Calculated properties

Zr$_{8}$Co$_{3}$Au in C222, #21
functional: DFT (r2SCAN)
nearest neighbours (Zr–Co): 2.65 Å
nearest neighbours (Co–Au): 2.75 Å

KBeScF$_{6}$ in P2$_{1}$/m, #11
functional: DFT (r2SCAN)
nearest neighbours (Be–F): 1.52 Å
nearest neighbours (Sc–F): 2.08 Å
nearest neighbours (K–F): 2.72 Å

Ta$_{2}$Nb$_{2}$C$_{3}$ in C2/m, #12
functional: DFT (r2SCAN)
nearest neighbours (Ta–C): 2.15 Å
nearest neighbours (Nb–C): 2.17 Å

CaPdP$_{2}$O$_{7}$ in Imma, #74
functional: DFT (r2SCAN)
nearest neighbours (P–O): 1.48 Å
nearest neighbours (Pd–O): 2.03 Å
nearest neighbours (Ca–O): 2.28 Å

Cu$_{5}$Au$_{6}$As in Immm, #71
functional: DFT (r2SCAN)
nearest neighbours (Cu–Au): 2.62 Å
nearest neighbours (Au–As): 2.83 Å

Cs$_{2}$SiCl$_{5}$F in I4mm, #107
functional: r2SCAN+rVV10
nearest neighbours (Si–F): 1.65 Å
nearest neighbours (Si–Cl): 2.24 Å
nearest neighbours (Cs–Cl): 3.54 Å

Tl$_{2}$NbCl$_{6}$ in I4/mmm, #139
functional: r2SCAN+rVV10
nearest neighbours (Nb–Cl): 2.37 Å
nearest neighbours (Tl–Cl): 3.43 Å

Rb$_{2}$PbZnF$_{6}$ in Fm$\bar{3}$m, #225
functional: DFT (r2SCAN)
nearest neighbours (Zn–F): 2.03 Å
nearest neighbours (Pb–F): 2.40 Å
nearest neighbours (Rb–F): 3.14 Å

Cu$_{3}$Te$_{2}$ in P$\bar{4}$2$_{1}$m, #113
functional: DFT (r2SCAN)
nearest neighbours (Cu–Te): 2.59 Å

Tl$_{3}$PmY$_{2}$S$_{6}$ in C2/m, #12
functional: r2SCAN+rVV10
nearest neighbours (Y–S): 2.75 Å
nearest neighbours (Pm–S): 2.81 Å
nearest neighbours (Tl–S): 3.19 Å

NASICON-type NaSn$_{2}$(PO$_{4}$)$_{3}$ in R$\bar{3}$c, #167
functional: DFT (r2SCAN)
nearest neighbours (P–O): 1.53 Å
nearest neighbours (Sn–O): 2.01 Å
nearest neighbours (Na–O): 2.45 Å

Ir$_{2}$FeAl in Fm$\bar{3}$m, #225
functional: DFT (r2SCAN)
nearest neighbours (Ir–Al): 2.60 Å
nearest neighbours (Ir–Fe): 2.60 Å

CaV$_{2}$O$_{5}$ in Pmmn, #59
functional: r2SCAN+U
nearest neighbours (V–O): 1.65 Å
nearest neighbours (Ca–O): 2.32 Å

CsAg$_{2}$TcBr$_{8}$ in P$\bar{1}$, #2
functional: r2SCAN+rVV10
nearest neighbours (Tc–Br): 2.51 Å
nearest neighbours (Ag–Br): 2.63 Å
nearest neighbours (Cs–Br): 3.65 Å

PuCBr in C2/m
functional: r2SCAN+rVV10
nearest neighbours (C–C): 1.34 Å
nearest neighbours (Pu–C): 2.33 Å
nearest neighbours (Pu–Br): 2.93 Å

Ba$_{2}$PmInS$_{5}$ in Cmc2$_{1}$, #36
functional: r2SCAN+rVV10
nearest neighbours (In–S): 2.41 Å
nearest neighbours (Pm–S): 2.70 Å
nearest neighbours (Ba–S): 3.14 Å

Cs$_{2}$Mo$_{7}$O$_{22}$ in C2/c, #15
functional: DFT (r2SCAN)
nearest neighbours (Mo–O): 1.69 Å
nearest neighbours (Cs–O): 3.01 Å

Ni4IrCu in C2/m
functional: DFT (r2SCAN)
nearest neighbours (Ni–Cu): 2.51 Å
nearest neighbours (Ni–Ni): 2.51 Å
nearest neighbours (Ni–Ir): 2.52 Å

Y$_{5}$RhAg$_{4}$ in P4/mmm, #123
functional: DFT (r2SCAN)
nearest neighbours (Y–Rh): 3.00 Å
nearest neighbours (Y–Ag): 3.12 Å

Ra2Cu2NpS5 in C2/m
functional: DFT (r2SCAN)
nearest neighbours (Cu–S): 2.31 Å
nearest neighbours (Np–S): 2.67 Å
nearest neighbours (Ra–S): 3.15 Å

Ho$_{2}$InGe$_{2}$ in P4/mbm, #127
functional: DFT (r2SCAN)
nearest neighbours (Ge–Ge): 2.51 Å
nearest neighbours (In–Ge): 2.91 Å
nearest neighbours (Ho–Ge): 2.94 Å

RbBiGeS$_{4}$ in P2$_{1}$/c, #14
functional: r2SCAN+rVV10
nearest neighbours (Ge–S): 2.20 Å
nearest neighbours (Bi–S): 2.74 Å
nearest neighbours (Rb–S): 3.30 Å

CaCoRhB2 in I-4m2
functional: DFT (r2SCAN)
nearest neighbours (Co–B): 2.03 Å
nearest neighbours (Rh–B): 2.03 Å
nearest neighbours (Ca–Co): 3.08 Å

C$_{14}$H$_{32}$MgN$_{10}$O$_{16}$ in P$\bar{1}$, #2
functional: r2SCAN+rVV10
nearest neighbours (O–H): 0.97 Å
nearest neighbours (N–H): 1.01 Å
nearest neighbours (C–H): 1.09 Å
nearest neighbours (C–O): 1.23 Å
nearest neighbours (O–N): 1.27 Å
nearest neighbours (C–N): 1.32 Å